Calculated properties

[DFT (r2SCAN)] Cs2KLaI6 (space group Fm-3m): ε∞ (isotropic average) = 2.968, orientationally averaged refractive index in the long-wavelength limit = 1.723, signed birefringence (nε − nω) = 0.000
[DFT (PBEsol)] Ag2AlGaS4 (space group I-4): ε∞ (isotropic average) = 6.726, orientationally averaged refractive index in the long-wavelength limit = 2.594, signed birefringence (nε − nω) = -0.052
[DFT (PBEsol)] Cu2BeBr3Cl (space group Cm): ε∞ (isotropic average) = 4.353, orientationally averaged refractive index in the long-wavelength limit = 2.086
[DFT (r2SCAN)] GaAg2BSe3S (space group P1): ε∞ (isotropic average) = 7.631, orientationally averaged refractive index in the long-wavelength limit = 2.763